DFT results

| Crystal | Symmetry | Theory | Result |
|---|---|---|---|
| V2MoO8 | C2/m, no. 12 | r2SCAN+rVV10 | volume of the conventional unit cell 272.8 Å³; number of atoms in the cell 22; volume per atom 12.40 Å³ |
| Y4CGe2 | I4/mmm, no. 139 | r²SCAN | volume of the conventional unit cell (Z = 2) 333.3 Å³ |
| TaW3Se4Te4 | P3m1, no. 156 | rVV10 | volume of the conventional unit cell 292.0 Å³; number of atoms in the cell 12 |
| AgNi8In3 | R3m, no. 160 | r²SCAN | volume of the conventional unit cell (hexagonal axes, 36 atoms) 480.1 Å³ |